Computed values

Br4 Na1 Y1 [I41/a] by optB86b-vdW => unit cell volume 703.4 Å³, number of atoms in the cell 24
Au6 Hf1 Zr1 [Pmm2] by revTPSS => unit cell volume 141.3 Å³, number of formula units Z 1